Calculated properties

GeSi2 in P3m1, no. 156; DFT-r2SCAN; cell volume V: 125.3 Å³; number of atoms in the cell: 6
UNbO4Cl2 in P-1, no. 2; r²SCAN+rVV10; volume of the unit cell (16 atoms): 307.4 Å³
Cu2FeF9 in P-3m1; r²SCAN+U; volume of the conventional unit cell (Z = 1): 160.2 Å³
ThCu2P2 in P-3m1, no. 164; DFT-r2SCAN; cell volume V (Z = 1): 90.30 Å³
CoCd2TeO6 in Fm-3m, no. 225; PET-OMat-S (machine-learned potential); unit cell volume (40 atoms): 493.1 Å³
MgCN2 in R-3m, no. 166; r²SCAN0; conventional cell volume (hexagonal axes, Z = 3): 128.6 Å³; volume per atom: 10.72 Å³
BiTe2 in C2/m; PBE+D3(BJ); cell volume V (24 atoms): 787.2 Å³
Cs2RbYF6 in P-1, no. 2; DFT-r2SCAN; unit cell volume (Z = 1): 222.3 Å³
Pb3C2Ge in P3m1, no. 156; PET-OMat-S (machine-learned potential); conventional cell volume (12 atoms): 279.6 Å³; volume per atom: 23.30 Å³
Ag2HgSiTe4 in I-42m, no. 121; DFT-r2SCAN; unit cell volume (Z = 2): 505.7 Å³; volume per atom: 31.60 Å³
AgAlS2 in P3m1; DFT-r2SCAN; cell volume: 73.40 Å³; number of formula units Z: 1
Ti2SeS2 in C2/c; r²SCAN+rVV10; volume of the conventional unit cell: 733.2 Å³; number of atoms in the cell: 40
Ni9AlSn2 in P4/mmm, no. 123; DFT-PBEsol; cell volume: 143.1 Å³; number of formula units Z: 1
TaNb3AsBi3 in Pmm2, no. 25; HISS+SOC; unit cell volume: 168.0 Å³; number of atoms in the cell: 8; volume per atom: 21.00 Å³
Sr(HF2)F in P4/nmm; DFT-r2SCAN; unit cell volume (10 atoms): 136.7 Å³
YCuZnAl in R3m, no. 160; DFT-PBEsol; volume of the conventional unit cell (hexagonal axes, 12 atoms): 217.0 Å³; volume per atom: 18.08 Å³
NbMoPt4 in Pmmm, no. 47; r²SCAN-L; cell volume V (Z = 1): 94.49 Å³
MgS in P3m1, no. 156; vdW-DF3-opt2; unit-cell volume: 636.0 Å³; number of atoms in the cell: 28; volume per atom: 22.72 Å³
As8O4 in I-42m, no. 121; DFT-r2SCAN; conventional cell volume (24 atoms): 520.3 Å³
Sr2NiRh2 in Cmce, no. 64; DFT-r2SCAN; unit cell volume: 437.4 Å³; number of formula units Z: 4; volume per atom: 21.87 Å³
In4GaAsSb4 in Imm2, no. 44; r²SCAN+D4; unit-cell volume (20 atoms): 643.4 Å³; volume per atom: 32.17 Å³
YZr2Te3 in Pmmn, no. 59; r²SCAN+rVV10; volume of the conventional unit cell (24 atoms): 621.4 Å³
wurtzite GaN in P63mc, no. 186; GFN1-xTB (tight binding); cell volume (4 atoms): 51.84 Å³
PbCl2-type ThS2 in Pnma, no. 62; DFT-r2SCAN; unit cell volume (12 atoms): 271.6 Å³; volume per atom: 22.63 Å³
Cs2InCrI6 in Fm-3m, no. 225; DFT (LDA) (remark: not the ground state); unit cell volume: 1538 Å³; number of formula units Z: 4
Li2Br3 in R-3c, no. 167; SevenNet-l3i5 (machine-learned potential) (remark: doubtful: it relaxed to a cell whose proportions differ from the given one's by over 8%); volume of the conventional unit cell (hexagonal axes): 737.2 Å³; number of formula units Z: 6
Ca3CuAu6Ge4 in Imm2; DFT-r2SCAN; unit cell volume (28 atoms): 545.7 Å³
NiCu2Zn in Fm-3m; DFT-PBEsol; volume of the conventional unit cell (16 atoms): 183.5 Å³; volume per atom: 11.47 Å³
Y2C electride in R-3m; MS0; cell volume (hexagonal axes): 208.8 Å³; number of formula units Z: 3
Al2PAs in R3m; DFT-PBE; conventional cell volume (hexagonal axes): 266.0 Å³; number of formula units Z: 3; volume per atom: 22.17 Å³
pyrite-type MgO2; DFT-r2SCAN; unit cell volume (12 atoms): 112.9 Å³
Cd3Zn in R-3m, no. 166; DFT-r2SCAN; unit cell volume (hexagonal axes): 244.8 Å³; number of atoms in the cell: 12